First-principles data

- hexagonal GdIrSiH<sub>2</sub> (P6<sub>3</sub>/mmc, hexagonal), element: H: a learned potential, harmonic, on a structure that the potential relaxed and DFT didn't ω<sub>upper</sub>/ω<sub>lower</sub> of the lowest phonon gap (MLIP, 1 if none) 1.12, zero-point vibrational energy (ZPVE) from a machine-learning interatomic potential 102.2 meV per atom, vibrational entropy at 298 K by a learned potential 107.0 J/(mol K), H phonon band center (MLIP) 1112 cm^-1, rms displacement of H along one axis at 298 K from a machine-learned potential 0.141 Å
- orthorhombic PbLu<sub>2</sub>Se<sub>4</sub> (Cmc2<sub>1</sub>, orthorhombic): PBEsol, quasi-harmonic to first order, at constant pressure, with the electrons' part, if any C<sub>p</sub> at room temperature (PBEsol) 172.2 J/(mol K)
- rocksalt strontium sulfide (SrS) (Fm-3m, cubic): DFT (PBE) average linear thermal expansion coefficient at room temperature 14.51 ×10⁻⁶ K⁻¹, mean Gruneisen parameter ⟨γ⟩ (300 K) 1.497, heat capacity at constant pressure (300 K) 48.40 J/(mol K), entropy at 298.15 K 69.86 J/(mol K) [lab value: linear thermal expansion coefficient 14 10⁻⁶/K (rock salt, 298 K), heat capacity 48.7 J/(mol K) (298 K), standard entropy 16.3 cal/(mol K) (298.15 K, low-temperature calorimetry)]
- rhombohedral Re<sub>3</sub>SnAs<sub>6</sub> (R-3m, rhombohedral), element: Sn: a learned potential, harmonic, on a structure that the potential relaxed and DFT didn't ω<sub>upper</sub>/ω<sub>lower</sub> of the lowest phonon gap (MLIP, 1 if none) 1, zero-point vibrational energy (ZPVE) from a machine-learning interatomic potential 35.0 meV per atom, vibrational entropy at 298 K by a learned potential 297 J/(mol K), Sn phonon band center (MLIP) 170 cm^-1, rms displacement of Sn along one axis at 298 K from a machine-learned potential 0.062 Å
- Ba2B7O8N3 (C2): PBEsol, quasi-harmonic to first order, at constant pressure C<sub>p</sub> at room temperature (PBEsol) 280 J/(mol K)
- orthorhombic Cr<sub>2</sub>SiO<sub>4</sub> (chromium(II) orthosilicate) (Fddd, orthorhombic), element: Si: PBEsol, harmonic edge ratio ν<sub>high</sub>/ν<sub>low</sub> of the lowest-frequency vibrational band gap calculated with PBEsol (1 if no gap opens) 1.38, harmonic ZPVE at the GGA-PBEsol level 81.3 meV per atom, PBEsol vibrational entropy S<sub>vib</sub> at 298 K 109.9 J/(mol K), harmonic lattice specific heat at 298 K computed with the PBEsol functional 121.8 J/(mol K), PBEsol silicon phonon band center 560 cm^-1, DFT-PBEsol per-axis ⟨u²⟩^(1/2) of Si at T = 298 K 0.061 Å
- Ag (silver): PET-OMAD-S (machine-learned potential) average linear thermal expansion coefficient at room temperature 16.86 ×10⁻⁶ K⁻¹, mean Gruneisen parameter ⟨γ⟩ (300 K) 2.346, heat capacity at constant pressure (300 K) 25.11 J/(mol K), entropy at 298.15 K 40.66 J/(mol K) [lab value: linear thermal expansion coefficient 18.9 10⁻⁶/K (fcc), Grüneisen parameter 2.4 (close-packed), heat capacity 25.35 J/(mol K) (fcc, 298 K), standard entropy 10.2 cal/(mol K) (fcc)]
- monoclinic K<sub>2</sub>W<sub>3</sub>O<sub>9</sub>(TeO<sub>3</sub>) (P2<sub>1</sub>/c, monoclinic): r²SCAN, harmonic phonon entropy at 298 K calculated with r2SCAN 414 J/(mol K), lowest r2SCAN vibrational frequency among modes that double the unit cell (negative for an imaginary mode) 27 cm^-1, highest Γ-point phonon frequency without LO-TO splitting (r2SCAN) 982 cm^-1, r²SCAN mean phonon frequency 357 cm^-1, zero-point energy (r2SCAN) 66.3 meV per atom, largest imaginary phonon frequency (r2SCAN, given as negative, 0 if none) 0 cm^-1